Y2Rh5InB2 (P4/mbm); r²SCAN; mean Bader atomic volume of yttrium 13.3 Å3; mean Bader atomic volume of rhodium 17.7 Å3; mean Bader atomic volume of indium 16.8 Å3; mean Bader atomic volume of boron 8.1 Å3
RbLaS₂(10-14) on InP(110); r2SCAN+rVV10; W_sep 0.61 J m⁻²; minimum interfacial distance 2.62 angstrom; interfacial dipole shift -1.63 eV
YPdHgGe₂ (I-4m2); PBEsol+SOC; D(E) averaged from about 0.2 eV below to about 0.2 eV above E_F 0.248 states/eV per atom
UH4C8O6 (P-1); r2SCAN+rVV10; 24 component of the elastic stiffness tensor in Voigt notation -15.3 GPa; 25 component of the elastic stiffness tensor in Voigt notation -12.1 GPa; 26 component of the elastic stiffness tensor in Voigt notation 5.5 GPa; 34 component of the elastic stiffness tensor in Voigt notation -42.8 GPa; 35 component of the elastic stiffness tensor in Voigt notation -31.9 GPa; 36 component of the elastic stiffness tensor in Voigt notation 21.7 GPa
CaCrO4 (I41/amd), holes; r2SCAN with spin–orbit coupling; largest ratio of power factor to scattering time at room temperature 14 ×10¹⁰ W/(m K² s); largest ratio of power factor to scattering time at 600 K 33 ×10¹⁰ W/(m K² s); largest ratio of power factor to scattering time at 900 K 40 ×10¹⁰ W/(m K² s)
K₃VO₃Se (P2₁/m); r²SCAN; hole effective mass along [010] 4.6 m0; hole effective mass at 10° from [10−1] 31 m0
Pr₂CuFeO₆ (P2₁/c); r2SCAN+U; incompressibility 170 GPa
LaGeS₃ (P2₁/c), at 600 K; r²SCAN; median phonon mean free path for heat conduction 13 nm; thermal-conductivity-weighted median phonon group velocity 2.3 km/s; median τ_ph (heat carriers) 4.9 ps
AuGa5Te8 (C2), holes; HSE06 with spin–orbit coupling; thermopower at room temperature for a doping level of 1e+18 cm⁻³ 368 uV/K; thermopower at room temperature for a doping level of 1e+19 cm⁻³ 201 uV/K; thermopower at room temperature for a doping level of 1e+20 cm⁻³ 106 uV/K; thermopower at room temperature for a doping level of 1e+21 cm⁻³ 29 uV/K
RbKS (Pnma), potassium vacancy, in the growth that favours it most; r2SCAN+rVV10 with HSE06 band edges (remark: further charges may be stable); defect formation energy E^f for a mid-gap Fermi level 0.23 eV
CsNpGeI6 (C2); r2SCAN+rVV10; theoretical direct gap E_g^dir 1.87 eV; bandgap calculated with spin–orbit coupling (SOC) 1.80 eV
CsHF (C2/m); PBEsol; softest optical mode frequency at q = 0 (negative if unstable) 35.82 1/cm; direction-averaged optical dielectric constant 2.204; long-wavelength refractive index n_∞ averaged over polarisation directions 1.484
Cu₂SiO₃ (Pmmn); r2SCAN+U+rVV10; static k value 10.9
Imma BaAg2(121) on Fm-3m TaN(100); r2SCAN+rVV10; W_sep 1.21 J m⁻²; minimum interfacial distance 2.39 angstrom; contact potential difference Φ(film) − Φ(substrate) -0.431 eV
La₂RuAgN (P4/mmm); r²SCAN; plasma energy ħω_p 4.06 eV; v_F,rms 6.01 ×10⁵ m/s; electrical resistivity times electron MFP 18.7 ×10⁻¹⁶ Ω m²; smallest principal plasma frequency 3.94 eV; largest principal plasma frequency 4.28 eV; resistivity × MFP along the best axis 18.6 ×10⁻¹⁶ Ω m²
MgFeScO₄ (Imma), at 300 K; r2SCAN+U; lattice thermal conductivity 25 W m-1 K-1; lattice thermal conductivity without isotope scattering 25 W m-1 K-1; lattice thermal conductivity including grain-boundary scattering (100 nm grains) 12 W m-1 K-1; phonon thermal diffusivity 8.8 mm²/s; constant-volume volumetric heat capacity ρc_v 2.80 MJ/(m³ K); C_v-weighted anharmonic phonon linewidth as % of frequency 0.98
CrHfTiO₆ (P4₂nm); HSE06; theoretical direct gap E_g^dir 1.76 eV; bandgap calculated with spin–orbit coupling (SOC) 1.72 eV
MnNi₁₄Cu (P4/mmm); r2SCAN with spin–orbit coupling; spin magnetization 0.89 T
ErMg₂ (10-11) surface (P6₃/mmc), terminated by a half layer of Mg, with 2 Mg beneath; r²SCAN; work function Φ 3.51 eV
SrGeN₂O₈ (C2/m); HSE06; theoretical E_g^dir 4.735 eV
Rb₃Co(NO₃)Cl₄ (Pnma); r2SCAN+U; density of states effective mass for electrons 18 m0; CB effective density of states at room temperature 2e+21 cm^-3; energy difference from the first conduction band to the next with the same spin 0.00 eV; hole effective mass 8.6 m0; effective hole mass for density of states calculations 12 m0; N_v at room temperature 9.9e+20 cm^-3
AlTa₃N₄ (111) surface (Pm-3m), terminated by a half layer of N, with AlTa₃ beneath; r²SCAN; work function Φ 4.34 eV
Zn₂WO₄ (C2/c); r2SCAN+U shifted to the HSE06 gap; theoretical absorption onset energy minus bandgap 0.03 eV; energy at which direct absorption first reaches 10 per micrometre 2.26 eV; direct contribution to the absorption coefficient at 589 nm 5.8 per μm; limiting efficiency of a 0.5-micrometre-thick solar cell based on the direct absorption spectrum 24.0 %
CaLaNi₂Ge₄ (Amm2); r²SCAN; modulus of rigidity (G) 49.2 GPa; elastic modulus (E) 125 GPa; Poisson's ratio ν 0.27; mass density 6.48 g cm⁻³; bulk modulus 91.5 GPa; universal anisotropy factor A_U 0.19
Ag2GeS2Te (Cmc21); LAK; theoretical energy gap 1.13 eV
KCuMg₃V₃O₁₂ (C2/c); r2SCAN+U; incompressibility 106 GPa
Mo(110)/LaBO₃(100); r2SCAN+rVV10 with HSE06 band edges (remark: this method failed a lab check: a barrier's change between two metals on one substrate); Schottky barrier to the conduction band 2.46 eV; Schottky barrier to the valence band 4.27 eV
Mg₂GeS₄ (Pnma), at 300 K; r²SCAN; median phonon mean free path for heat conduction 39 nm; thermal-conductivity-weighted median phonon group velocity 3.1 km/s; median τ_ph (heat carriers) 11 ps
Sr₃Ge₂As₄ (P2₁/c); r2SCAN+rVV10; K/G 1.46; compressional wave velocity 4.41 km/s; transverse sound velocity 2.64 km/s; Debye-averaged speed of sound 2.92 km/s; Debye temperature θ_D 289 K; κ_min 0.60 W m-1 K-1
TeSe₂ (C2), -3% uniaxial strain along [010]; rVV10 (remark: doubtful: it relaxed to a cell whose proportions differ from the given one's by over 8%); softest optical mode frequency at q = 0 (negative if unstable) 91.39 1/cm
TiN(100)/AgInO₂(01-12); r2SCAN+rVV10 with HSE06 band edges (remark: this method failed a lab check: a barrier's change between two metals on one substrate); Schottky barrier to the conduction band -0.241 eV; Schottky barrier to the valence band 1.86 eV
ordered Hf₀.₅Ti₀.₅Rh₃ (P4/mmm); PET-OMat-S (machine-learned potential) (remark: without LO-TO splitting); top zone-centre optical mode 217 1/cm